[r2SCAN+U+rVV10] α-CoI2 (space group P-3m1): volume of the conventional unit cell (3 atoms) = 93.84 Å³, volume per atom = 31.28 Å³
[DFT (r2SCAN)] cubic BaSnO3 (space group Pm-3m): cell volume V (Z = 1) = 70.72 Å³
[PBE+D3(BJ)] InGaSe2 (space group R3m): unit cell volume (hexagonal axes) = 320.9 Å³, number of formula units Z = 3, volume per atom = 26.74 Å³
[DFT-PBEsol] hexagonal molybdenum chromium indium carbide (MoCrInC) (space group P-6m2): unit cell volume (Z = 2) = 107.0 Å³
[TM] tetragonal intermetallic HfTi4W5 (space group P4/mmm): volume of the conventional unit cell (10 atoms) = 162.6 Å³
[PET-MAD-S 1.6+D3(BJ) (machine-learned potential)] beta-InSe: cell volume V (8 atoms) = 235.7 Å³
[MS2] wurtzite ZnS: unit cell volume = 78.39 Å³, number of formula units Z = 2
[DFT (r2SCAN)] Y3FeSn3 (space group C2/m): unit cell volume (28 atoms) = 705.3 Å³
[hybrid DFT (HSE06)] rock-salt SnSe (space group Fm-3m): conventional cell volume = 216.6 Å³, number of formula units Z = 4
[DFT (r2SCAN)] cubic palladium thallium hydride (Pd3TlH) (space group Pm-3m): cell volume (5 atoms) = 68.50 Å³
[MACE-MPA-0 (machine-learned potential)] ScAlGa2O6 (space group Cm): volume of the conventional unit cell (Z = 2) = 214.2 Å³
[DFT (r2SCAN)] orthorhombic Ba2 Co1 Cu2 La1 O7 (space group Pmmm): unit cell volume = 180.7 Å³, number of formula units Z = 1
[DFT (r2SCAN)] tetragonal indium gallium phosphide (InGaP2) (space group P4/mmm): unit cell volume (4 atoms) = 81.53 Å³, volume per atom = 20.38 Å³
[r2SCANh] trigonal beryllium hafnium nitride (Be4HfN4) (space group P-3m1): volume of the conventional unit cell = 76.32 Å³, number of formula units Z = 1, volume per atom = 8.480 Å³
[DFT (r2SCAN)] tetragonal magnesium aluminum tin arsenide (MgAl2SnAs4) (space group I-42m): volume of the unit cell (Z = 2) = 401.4 Å³
[SevenNet-0 (machine-learned potential)] wurtzite InSb: volume of the conventional unit cell (Z = 2) = 146.2 Å³
[DFT-PBE] rhombohedral silver chromium sulfide (AgCrS2) (space group R3m): unit cell volume (hexagonal axes) = 222.2 Å³, number of atoms in the cell = 12
[DFT (r2SCAN)] Sr2ScNbO6 (space group P21/c): unit cell volume = 262.0 Å³, number of formula units Z = 2
[DFT (LDA)] In3GaAlP5 (space group R3m): volume of the unit cell (hexagonal axes, 30 atoms) = 691.2 Å³
[DFT (r2SCAN)] cubic hafnium indium nitride (Hf6In2N) (space group Fm-3m): unit cell volume = 697.6 Å³, number of atoms in the cell = 36
[DFT (LDA)] rhombohedral Ni3Se2 (space group R32): volume of the conventional unit cell (hexagonal axes) = 216.1 Å³, number of formula units Z = 3, volume per atom = 14.40 Å³
[MACE-MPA-0 (machine-learned potential)] anatase-type ZrO2: volume of the conventional unit cell (Z = 4) = 179.9 Å³
[rigid-ion Morse (force field)] Sn3SiO8 (space group P2): unit cell volume = 131.2 Å³, number of formula units Z = 1
[PET-OMAD-S (machine-learned potential)] rhombohedral S5 Se1 Zn6 (space group R3m): conventional cell volume (hexagonal axes, Z = 3) = 710.2 Å³
[r2SCAN+D3(BJ)-ATM] tetragonal intermetallic Sc5Ru4In (space group P4/mmm): unit-cell volume (10 atoms) = 173.6 Å³
[WC] cubic intermetallic BaCa (space group Pm-3m): conventional cell volume (2 atoms) = 94.20 Å³
[SevenNet-0 (machine-learned potential)] tetragonal Hf1 O8 Si1 Zr2 (space group P-4m2): volume of the unit cell = 130.7 Å³, number of atoms in the cell = 12
[DFT-PBE] tetragonal Ca1 Hf1 O6 Pb1 Ti1 (space group I-4): unit cell volume (20 atoms) = 255.8 Å³
[DFT-PBEsol] L11 NiCu: volume of the conventional unit cell (hexagonal axes) = 64.62 Å³, number of atoms in the cell = 6
[SevenNet-l3i5 (machine-learned potential)] rhombohedral rubidium lithium osmium oxide (Rb2LiOs2O6) (space group R-3): unit-cell volume (hexagonal axes, Z = 3) = 501.2 Å³
[r2SCAN+D4] AgI (space group F-43m): unit cell volume (Z = 4) = 279.7 Å³, volume per atom = 34.96 Å³
[DFT (r2SCAN)] cubic zirconium zinc carbide (Zr3Zn3C) (space group Fd-3m): unit cell volume = 1808 Å³, number of formula units Z = 16, volume per atom = 16.14 Å³